{"formula": "orthorhombic Zr3TaC4", "sg": "Cmmm, orthorhombic", "xc": "DFT-r2SCAN", "mean phonon frequency (Zr) [cm-1]": 221, "mean phonon frequency (Ta) [cm-1]": 138, "mean phonon frequency (C) [cm-1]": 550}
{"formula": "inverse spinel NiFe2O4", "sg": "Imma", "xc": "r²SCAN+U", "mean phonon frequency (Ni) [cm-1]": 234, "mean phonon frequency (Fe) [cm-1]": 259, "mean phonon frequency (O) [cm-1]": 447}
{"formula": "KAlF4", "sg": "P21/m", "xc": "DFT-r2SCAN", "mean phonon frequency (K) [cm-1]": 143, "mean phonon frequency (Al) [cm-1]": 454, "mean phonon frequency (F) [cm-1]": 323}
{"formula": "monoclinic Hg2CdSe3", "sg": "Cc, monoclinic", "xc": "r²SCAN+rVV10", "mean phonon frequency [cm-1]": 108, "Debye temperature of the mean phonon frequency [K]": 208, "widest phonon gap [cm-1]": 22, "zero point energy [meV/atom]": 20.1, "isochoric specific heat at 298 K [J/(g K)]": 0.193}
{"formula": "triclinic Ag3(CO3)2", "sg": "P-1, triclinic", "xc": "r²SCAN+rVV10", "mean phonon frequency [cm-1]": 474, "Debye temperature of the mean phonon frequency [K]": 909, "widest phonon gap [cm-1]": 310, "zero point energy [meV/atom]": 88.2, "isochoric specific heat at 298 K [J/(g K)]": 0.422}
{"formula": "monoclinic La5O2NS4", "sg": "C2/m, monoclinic", "xc": "DFT-r2SCAN", "mean phonon frequency (La) [cm-1]": 126, "mean phonon frequency (O) [cm-1]": 340, "mean phonon frequency (N) [cm-1]": 389, "mean phonon frequency (S) [cm-1]": 209}
{"formula": "orthorhombic ZrTiN", "sg": "Pmmn, orthorhombic", "xc": "DFT-r2SCAN", "mean phonon frequency (Zr) [cm-1]": 159, "mean phonon frequency (Ti) [cm-1]": 272, "mean phonon frequency (N) [cm-1]": 512}
{"formula": "rhombohedral YSc(BO3)2", "sg": "R-3, rhombohedral", "xc": "DFT-r2SCAN", "mean phonon frequency (Y) [cm-1]": 169, "mean phonon frequency (Sc) [cm-1]": 278, "mean phonon frequency (B) [cm-1]": 895, "mean phonon frequency (O) [cm-1]": 493}
{"formula": "Cu3PSe4", "sg": "Pmn21", "xc": "DFT-r2SCAN", "mean phonon frequency (Cu) [cm-1]": 123, "mean phonon frequency (P) [cm-1]": 318, "mean phonon frequency (Se) [cm-1]": 156}
{"formula": "monoclinic BaAl2Cl8", "sg": "P2/c, monoclinic", "xc": "r²SCAN+rVV10", "mean phonon frequency (Ba) [cm-1]": 79, "mean phonon frequency (Al) [cm-1]": 368, "mean phonon frequency (Cl) [cm-1]": 165}
{"formula": "LiNbO3-type ZnGeO3", "sg": "R3c, rhombohedral", "xc": "DFT-r2SCAN", "mean phonon frequency (Zn) [cm-1]": 188, "mean phonon frequency (Ge) [cm-1]": 273, "mean phonon frequency (O) [cm-1]": 480}
{"formula": "orthorhombic Pt2AlCrO8", "sg": "Immm, orthorhombic", "xc": "DFT-r2SCAN", "mean phonon frequency [cm-1]": 437, "Debye temperature of the mean phonon frequency [K]": 837, "widest phonon gap [cm-1]": 7, "zero point energy [meV/atom]": 81.2, "isochoric specific heat at 298 K [J/(g K)]": 0.346}